* Ba4Nb2O9 (P63/m, hexagonal), Ti_Nb: r2SCAN with HSE06 band edges emission width at 300 K (electron capture at charge 0) 0.70 eV
* BaSi2O5 (Pnma), As on Si's site: r2SCAN with HSE06 band edges emission width at 300 K (hole capture at charge -1) 0.78 eV
* BaTi4O9 (Pmmn, orthorhombic), Ti_i: HSE (remark: further charges may be stable) emission width at 300 K (hole capture at charge +3) 0.69 eV
* Sr2GaTaO6 (I4/m, tetragonal), Si_Ga: r2SCAN with HSE06 band edges (remark: further charges may be stable) emission width at 300 K (hole capture at charge 0) 0.69 eV